Lu in contact with Si (111) by r2SCAN with HSE06 band edges -> E<sub>c</sub> − E<sub>F</sub> at the interface 0.307 eV, E<sub>F</sub> − E<sub>v</sub> at the interface 0.812 eV
Pm-3m ZrRu(100) on R-3m LiCoO2(10-14) by r2SCAN+rVV10 with HSE06 band edges (remark: this method failed a lab check: a barrier's change between two metals on one substrate) -> E<sub>c</sub> − E<sub>F</sub> at the interface 1.49 eV, E<sub>F</sub> − E<sub>v</sub> at the interface 2.76 eV
MgPd on AlN(0001) by r2SCAN with HSE06 band edges (remark: this method failed its lab check) -> E<sub>c</sub> − E<sub>F</sub> at the interface 2.34 eV, E<sub>F</sub> − E<sub>v</sub> at the interface 3.27 eV
P-3m1 Ta2C(0001) on R-3m CsICl2(01-12) by r2SCAN+rVV10 with HSE06 band edges (remark: this method failed a lab check: a barrier's change between two metals on one substrate) -> E<sub>c</sub> − E<sub>F</sub> at the interface 1.60 eV, E<sub>F</sub> − E<sub>v</sub> at the interface 1.61 eV
LaTe on SiGe(110) by r2SCAN with HSE06 band edges (remark: this method failed its lab check) -> E<sub>c</sub> − E<sub>F</sub> at the interface 0.68 eV, E<sub>F</sub> − E<sub>v</sub> at the interface 0.35 eV
CuScO<sub>2</sub> (10-10) covered by Ag (100) by r2SCAN+rVV10 with HSE06 band edges (remark: this method failed a lab check: a barrier's change between two metals on one substrate) -> E<sub>c</sub> − E<sub>F</sub> at the interface 1.70 eV, E<sub>F</sub> − E<sub>v</sub> at the interface 1.96 eV
Cmcm HfGe2(010) on Pmc21 AlGaN2(100) [wurtzite (11-20)] by r2SCAN+rVV10 with HSE06 band edges (remark: this method failed a lab check: a barrier's change between two metals on one substrate) -> E<sub>c</sub> − E<sub>F</sub> at the interface 1.11 eV, E<sub>F</sub> − E<sub>v</sub> at the interface 3.27 eV
Au (001) on β-gallia-type Al<sub>2</sub>O<sub>3</sub> (100) by r2SCAN+rVV10 with HSE06 band edges -> E<sub>c</sub> − E<sub>F</sub> at the interface 3.37 eV; vs experimental value: Au on Al2O3 (amorphous): Schottky barrier for electrons = 4.1 eV (ALD film on (100) Si, not crystallized, internal photoemission)
monolayer MoTe2 on NiSi2(110) by r2SCAN+rVV10 with HSE06 band edges (remark: this method failed a lab check: a barrier's change between two contacts, against spectra) -> E<sub>c</sub> − E<sub>F</sub> at the interface 0.797 eV, E<sub>F</sub> − E<sub>v</sub> at the interface 0.578 eV
RuAl<sub>2</sub> (001) covered by Co<sub>2</sub>MnSi (111) by r2SCAN+rVV10 with HSE06 band edges (remark: this method failed a lab check: a barrier's change between two metals on one substrate) -> E<sub>c</sub> − E<sub>F</sub> at the interface 0.61 eV, E<sub>F</sub> − E<sub>v</sub> at the interface -0.01 eV
1L-MoTe<sub>2</sub> on an Au (111) electrode by r2SCAN+rVV10 with HSE06 band edges (remark: this method failed a lab check: a barrier's change between two contacts, against spectra) -> E<sub>c</sub> − E<sub>F</sub> at the interface 0.623 eV, E<sub>F</sub> − E<sub>v</sub> at the interface 0.753 eV
Bi (0001) on Nb<sub>2</sub>O<sub>5</sub> (110) by r2SCAN+rVV10 with HSE06 band edges -> E<sub>c</sub> − E<sub>F</sub> at the interface 1.16 eV